Computed values

With r2SCAN+U, we obtain for Li$_{4}$NiMoO$_{6}$ [C2, no. 5] a VB effective density of states at room temperature of 8.1e+19 per cm³, a valence-band separation E$_{v1}$ − E$_{v2}$ within the VBM spin channel of 0.10 eV and a depth of the opposite-spin valence-band top below the VBM of 0.49 eV.
Calculations on Cs$_{2}$CrVS$_{4}$ [Fddd, no. 70] with r2SCAN+rVV10 yield a VB effective density of states at room temperature of 5.5e+19 per cm³, a valence-band separation E$_{v1}$ − E$_{v2}$ within the VBM spin channel of 0.02 eV and a depth of the opposite-spin valence-band top below the VBM of 1.85 eV.